Formula, Space group, Case, Method, Remark, Result, experimental value
Pt4Ir, I4/m, -1% uniaxial strain along [110], HSE06, -, cell volume per atom 15 Å3/atom, -
AlP(001)/Gd interface, -, -, r2SCAN, -, interfacial energy -2.13 J/m^2, -
NbRh, P4/mmm, -, r2SCAN, -, ħω_p 7.68 eV; square root of the mean-square Fermi velocity 6.72 ×10⁵ m/s; resistivity–mean free path product (ρλ) 5.85 ×10⁻¹⁶ Ω m²; lowest plasma frequency ωp 7.62 eV; max. plasma freq. 7.81 eV; product of resistivity and electron mean free path along the most favourable axis 5.71 ×10⁻¹⁶ Ω m², -
LiXe3F12As, P2_1, -, r2SCAN+rVV10, -, linear pressure coefficient of Eg -48.4 meV/GPa; calculated hydrostatic deformation potential of the gap (dE_g/dlnV) 0.70 eV; calculated volume deformation potential of the minimum direct band gap 0.51 eV; B 14.4 GPa, -
Pb5GeSe6, C2/m, -, AM05, doubtful: it includes the strain energy of another functional's geometry, enthalpy of formation -0.5 eV atom⁻¹, -
RhCdF5, C2/c, -, HSE06, -, calculated smallest valence-to-conduction band separation at the same k-point 3.16 eV; calculated band gap with SOC 3.15 eV, -
Sc2MoO6, P42/mnm, holes, HSE06+SOC, -, Seebeck coefficient α for a doping density of 1e+18/cm³ at 900 K 723 μV/K; Seebeck coefficient α for a doping density of 1e+19/cm³ at 900 K 525 μV/K; Seebeck coefficient α for a doping density of 1e+20/cm³ at 900 K 328 μV/K; Seebeck coefficient α for a doping density of 1e+21/cm³ at 900 K 145 μV/K, -
AuRb3I2, Immm, -, r2SCAN+rVV10, -, formation energy relative to the convex hull 45 meV atom⁻¹; cohesive energy of the solid 2.72 eV atom⁻¹; density ρ 4.26 g/cm3; ΔHf (incl. SOC) -1.150 eV atom⁻¹, -
WCrMg2O6, P1, -, r2SCAN+U, -, mean Bader charge on magnesium atoms 1.76 e; mean Bader charge on chromium atoms 1.89 e; mean Bader charge on tungsten atoms 2.88 e; mean Bader charge on oxygen atoms -1.38 e, -
ZnCu3, P4/mmm, -, SOGGA11, -, enthalpy of formation 0.0 eV atom⁻¹, ZnCu3 (phase not stated): formation enthalpy -30.1 kJ/mol (298 K)
TiCuZnSn, Pmmm, -, r2SCAN, -, K0 117 GPa, -
TiLi2Na2S2O2, C2/m, at 12 GPa, PBEsol, -, cell volume per atom 12 Å3/atom, -